Computed values

Compound	Symmetry	System	Functional	Remark	Result
YPd2Ga	R-3m, No. 166	-	r²SCAN	-	reflectance at 450 nm 40 %; reflectance at 550 nm 48 %; reflectance at 633 nm 59 %; reflectance at 650 nm 61 %
ε-molybdenum trioxide	-	N_O center, 2e site (0.23, 0.25, 0.45)	r²SCAN+rVV10 with HSE06 band edges	further charges may be stable	transition level ε(1+/3+) measured from the VBM 1.67 eV; transition level ε(1+/3+) measured down from the CBM 1.62 eV; transition level ε(1-/1+) measured from the VBM 2.08 eV; transition level ε(1-/1+) measured down from the CBM 1.21 eV
LaAcSb2	R-3m, No. 166	-	r²SCAN	-	bulk modulus 53 GPa
K2NaAs	P6_3/mmc, No. 194	-	full matrix elements in PBEsol, on HSE06's bands	-	μ_e from full e–ph matrix elements 560 cm² V⁻¹ s⁻¹
aluminum vanadate	C2/m, No. 12	Vac_V center, growth conditions most conducive to defect formation	r²SCAN with HSE06 band edges	-	defect formation energy at the valence band maximum (q = 0) 6.32 eV; defect formation energy at the valence band maximum (q = -1) 8.03 eV; defect formation energy at the valence band maximum (q = -2) 10.89 eV; defect formation energy at the valence band maximum (q = -4) 17.63 eV
MgZnNI	Pnma, No. 62	-	r²SCAN	without LO-TO splitting	highest Γ-point phonon frequency 687 cm-1
NaZr6Ti3Nb6N12S6	P-62m, No. 189	-	r²SCAN	-	E_form -1.62 eV/atom
vanadium diselenide	R3m, No. 160	two-dimensional (2D) nanosheet, layer number N = 1	r²SCAN+rVV10	-	maximum spin magnetic moment on a single atom 1.128 μ_B
Na2CdIrCl8	P2/m, No. 10	-	r²SCAN+rVV10	-	electron effective mass at 6° from [10−1] 25 m₀
Ti4Co7Ni	P2/m, No. 10	-	OFR2	-	DOS near E_F (about ±0.4 eV) 1.356 states/eV per atom
Zn2AsCl	I-42d	-	r²SCAN shifted to the HSE06 gap	-	calculated onset energy in excess of the band gap E_g 0.16 eV; photon energy hν at the 10 per micron onset of direct absorption 3.39 eV; direct-transition absorption coefficient α(589 nm) 0.00 per μm; photovoltaic efficiency limit of a 0.5 μm film from direct optical transitions 12.8 %
CrGeON	Pmc2_1, No. 26	-	r²SCAN	-	size of the Ge NMR quadrupolar coupling C_Q 30.5 MHz; highest NQR transition frequency for Ge 4.92 MHz; EFG tensor eigenvalue V_zz for O 11.5 ×10²¹ V/m²; (V_xx − V_yy)/V_zz at the O site 0.70; size of the O NMR quadrupolar coupling C_Q 7.15 MHz; highest NQR transition frequency for O 1.99 MHz
aluminum nitride	-	C_N center	HSE06	-	transition level ε(0/1+) measured from the VBM 0.71 eV; transition level ε(0/1+) measured down from the CBM 4.89 eV; transition level ε(1-/0) measured from the VBM 1.69 eV; transition level ε(1-/0) measured down from the CBM 3.91 eV
Bi3PS3	P2_1/m, No. 11	Sb_S center (site 2 of 3), 1 in every 12 substituted	HSE06	doubtful: the cells may differ in a second way, such as a distortion that only some of them made, so their differences needn't come from the stated change	calculated widest band gap in the vicinity of the Fermi level 0.851 eV
Ti2Ag5	R-3m	-	MACE-MPA-0 (machine-learned potential)	-	average volume per atom 17.9 A^3/atom
CuTh2(PO4)3	C2/c	-	r²SCAN	-	m_h* along c 1.6 m₀; m*_h,b 46 m₀
defect chalcopyrite HgIn2Te4	I-4, No. 82	for T = 300 K	r²SCAN+rVV10	-	50% thermal conductivity accumulation frequency at 100 nm grain size 26 cm-1; 90% thermal conductivity accumulation frequency at 100 nm grain size 55 cm-1
(001) KCuO surface	I4/mmm, No. 139	-	r²SCAN	-	surface energy per unit area 0.34 J m-2
tetragonal Ba2CaWO6(110) covered by cubic TiIr3(100)	-	-	r²SCAN+rVV10	-	minimum distance across the interface d_min 2.00 Å; interfacial dipole 2.39 eV
K2FeMo2O8·2H2O	P-1, No. 2	-	r²SCAN+U	-	average volume per atom 13.4 A^3/atom
YMnW2O8	P-1, No. 2	-	r²SCAN+U	-	hull distance 31 meV/atom; mass density 7.29 g/cc
dimolybdenum nitride	R-3m, No. 166	-	vdW-DF3-opt1	-	DOS near E_F (about ±0.2 eV) 0.570 states/eV per atom; average v_F 4.084 10⁵ m/s
Fm-3m Al(100) on I41/amd YSi2(001)	-	-	r²SCAN+rVV10	-	separation work 2.25 J m-2; minimum distance across the interface d_min 2.59 Å; work function difference (Al minus YSi2) -0.223 eV
Sc5HfSb6	C2/m	-	r²SCAN+rVV10	-	colour parameter L* 72; CIELAB a* 0.00; CIELAB b* 0.00; CIELAB chroma C* 0.00
Si28B4C31	P-43m, No. 215	-	r²SCAN	without LO-TO splitting	highest Γ-point phonon frequency 1009 cm-1
BaSnO3–Pb0.5Sr0.5HfO3 heterointerface (substrate: Pb0.5Sr0.5HfO3(001))	-	-	a dielectric-dependent hybrid + spin-orbit coupling	this method failed a lab check: barrier for electrons	conduction band offset ΔE_c (positive if lower in BaSnO3) 2.358 eV
K2NiO2	I4/mmm, No. 139	-	r²SCAN+U	-	Pugh's ratio B/G 2.09; longitudinal sound velocity 4.43 km s⁻¹; transverse speed of sound 2.39 km s⁻¹; average speed of sound 2.67 km s⁻¹; Debye temperature 295 K; minimal lattice thermal conductivity (k_min) 0.70 W/(m·K)
LaAu2Si	Cmcm, No. 63	-	r²SCAN	-	E_form -0.68 eV/atom
La4SiAsS2	P2/m, No. 10	-	r²SCAN+rVV10	-	elastic modulus c11 122 GPa; elastic modulus c12 39.4 GPa; elastic modulus c13 51.8 GPa; elastic modulus c22 129 GPa; elastic modulus c23 54.7 GPa; elastic modulus c33 115 GPa
Rb2PdTe2	Immm, No. 71	-	r²SCAN+rVV10	-	m*_h,b 0.24 m₀; hole eff. mass (a direction) 1.6 m₀; m_h* along c 8.2 m₀
SrCuPuS3	Cmcm	-	r²SCAN	-	effective mass of electrons 5.00 m₀
ordered ZnS0.25Se0.75	Cm, No. 8	under biaxial strain of -1.5% in the (001) plane	PBEsol	-	average volume per atom 21.2 A^3/atom